When Ga4Al3As3Sb4 (space group R3m) is calculated with HSE, the computed direct band gap is 0.250 eV.
When CdZn3S3Te (space group P3m1) (at 2 GPa) is calculated with GLLB-SC, the computed direct band gap is 0.806 eV.
We ran rVV10 on SbTeCl (space group C2/m) and found that its computed direct band gap is 0.909 eV.
We ran GGA-PBEsol on CuC2N3 (space group Pnma) (at 8 GPa) and found that its computed direct band gap is 2.106 eV.
We ran GGA-PBEsol on K3Ag2AuF6 (space group C2/m) and found that its computed direct band gap is 2.570 eV.
We ran HSE on the (110) surface of Sb2OS2 (space group Cmc21) (7.4 Å film) and found that its computed direct band gap is 2.936 eV.
When Ca2PbCl6 (space group P-31m) is calculated with HSE06+D3, the computed direct band gap is 5.095 eV, the modulus of rigidity (Hill average) is 7.66 GPa, the Hill-averaged Young's modulus is 19.59 GPa, the elastic stiffness constant C11 is 45.61 GPa, the elastic stiffness constant C12 is 12.70 GPa and the elastic stiffness constant C13 is 6.79 GPa.
We ran GGA-PBEsol on GeSiO4 (space group Fdd2) (+1.5% uniaxial strain along [001]) and found that its computed direct band gap is 4.341 eV.
We ran TASK on Cs4RbAuO2Te (space group P4/mmm) (on the lattice of Cs4RbAuO2Se) and found that its computed direct band gap is 3.017 eV.
We ran HSE on phenacite-type Ge3N4 (-2% biaxial strain in the (10-10) plane) and found that its computed direct band gap is 3.873 eV.
We ran GGA-PBEsol on Zn4Te3Se (space group Amm2) and found that its computed direct band gap is 0.894 eV.
We ran MGGAC on BaSrTe2 (space group P4/mmm) and found that its computed direct band gap is 2.459 eV.